Formula  Symmetry  System  Theory  Result
Ba4MgN6Si2  Fddd, orthorhombic  at 300 kelvin  DFT-r2SCAN  median group velocity v_g of the heat carriers in the most thermally resistive direction 1.5 km/s; median relaxation time τ of the heat carriers in the most thermally resistive direction 4.8 ps
Al2Se4Sr  Cccm, orthorhombic  at 600 kelvin  r2SCAN+rVV10  median group velocity v_g of the heat carriers in the most thermally resistive direction 1.5 km/s; median relaxation time τ of the heat carriers in the most thermally resistive direction 5.8 ps
RhOF  Pmmn  at 600 K  r2SCAN+rVV10  median velocity of phonons carrying heat along the best-conducting direction 3.6 km/s; median τ_ph (heat carriers, highest-κ direction) 8.2 ps
CaFS2Sc  P4/nmm, tetragonal  at 300 kelvin  DFT-r2SCAN  median group velocity v_g of the heat carriers in the most thermally resistive direction 2.6 km/s; median relaxation time τ of the heat carriers in the most thermally resistive direction 12 ps
vivianite-type Ni3(PO4)2·8H2O  -  at 300 kelvin  r2SCAN+U+rVV10  median velocity of phonons carrying heat along the best-conducting direction 2.9 km/s
GeS4Sn3  Pm, monoclinic  at 300 kelvin  r2SCAN+rVV10  median velocity of phonons carrying heat along the best-conducting direction 1.4 km/s; median τ_ph (heat carriers, highest-κ direction) 7.5 ps
AmKSe4  P4/nbm, tetragonal  at 300 kelvin  r2SCAN+rVV10  median group velocity v_g of the heat carriers in the most thermally resistive direction 1.1 km/s; median relaxation time τ of the heat carriers in the most thermally resistive direction 13 ps
CuHO4P  R-3, rhombohedral  at 300 kelvin  DFT-r2SCAN  median group velocity v_g of the heat carriers 2.9 km/s; median τ of heat-carrying phonons 11 ps
AgBaTe3Y  Cmcm, orthorhombic  at 300 kelvin  r2SCAN+rVV10  median velocity of phonons carrying heat along the best-conducting direction 1.4 km/s; median τ_ph (heat carriers, highest-κ direction) 12 ps
LaMgCuP2  P3m1  at 300 K  DFT-r2SCAN  median group velocity v_g of the heat carriers in the most thermally resistive direction 1.8 km/s; median relaxation time τ of the heat carriers in the most thermally resistive direction 6.3 ps
As3MnS6Tl  P31c, trigonal  at 300 kelvin  DFT-r2SCAN  median group velocity v_g of the heat carriers in the most thermally resistive direction 0.90 km/s; median relaxation time τ of the heat carriers in the most thermally resistive direction 14 ps
Ga2Mn2Se5  P-3m1, trigonal  at 300 kelvin  r2SCAN+rVV10  median group velocity v_g of the heat carriers in the most thermally resistive direction 1.4 km/s; median relaxation time τ of the heat carriers in the most thermally resistive direction 85 ps
Pt3Rb2S4  Fmmm, orthorhombic  at 600 kelvin  r2SCAN+rVV10  median group velocity v_g of the heat carriers in the most thermally resistive direction 0.85 km/s; median relaxation time τ of the heat carriers in the most thermally resistive direction 6.3 ps
Cu2NiO5Si  C2/m, monoclinic  at 300 kelvin  r2SCAN+U  median group velocity v_g of the heat carriers in the most thermally resistive direction 2.3 km/s; median relaxation time τ of the heat carriers in the most thermally resistive direction 17 ps
HoBi2O4Cl  P4/mmm  at 300 K  DFT-r2SCAN  median group velocity v_g of the heat carriers in the most thermally resistive direction 1.2 km/s; median relaxation time τ of the heat carriers in the most thermally resistive direction 24 ps
ZrOTe  P4/nmm  at 600 K  r2SCAN+rVV10  median group velocity v_g of the heat carriers in the most thermally resistive direction 1.6 km/s; median relaxation time τ of the heat carriers in the most thermally resistive direction 91 ps
Bi2EuIO4  P4/mmm, tetragonal  at 300 kelvin  DFT-r2SCAN  median velocity of phonons carrying heat along the best-conducting direction 1.6 km/s; median τ_ph (heat carriers, highest-κ direction) 11 ps
HfS6Zr2  C2/m, monoclinic  at 300 kelvin  r2SCAN+rVV10  median group velocity v_g of the heat carriers in the most thermally resistive direction 1.6 km/s; median relaxation time τ of the heat carriers in the most thermally resistive direction 44 ps
S3SiSn  P21/c, monoclinic  at 300 kelvin  r2SCAN+rVV10  median velocity of phonons carrying heat along the best-conducting direction 1.8 km/s; median τ_ph (heat carriers, highest-κ direction) 9.3 ps
alpha-TiNI  Pmmn  at 300 K  r2SCAN+rVV10  median velocity of phonons carrying heat along the best-conducting direction 2.1 km/s; median τ_ph (heat carriers, highest-κ direction) 14 ps
MgO3Ti  P-1, triclinic  at 300 kelvin  DFT-r2SCAN  median velocity of phonons carrying heat along the best-conducting direction 3.5 km/s; median τ_ph (heat carriers, highest-κ direction) 12 ps
Co2RbSe3  Cmcm, orthorhombic  at 300 kelvin  DFT-r2SCAN  median velocity of phonons carrying heat along the best-conducting direction 1.1 km/s; median τ_ph (heat carriers, highest-κ direction) 2.0 ps
IrO6PdSr  P-31c, trigonal  at 300 kelvin  DFT-r2SCAN  median group velocity v_g of the heat carriers in the most thermally resistive direction 1.6 km/s; median relaxation time τ of the heat carriers in the most thermally resistive direction 14 ps
gamma-MnO2  C2/m, monoclinic  at 300 kelvin  r2SCAN+U  median group velocity v_g of the heat carriers in the most thermally resistive direction 3.1 km/s; median relaxation time τ of the heat carriers in the most thermally resistive direction 30 ps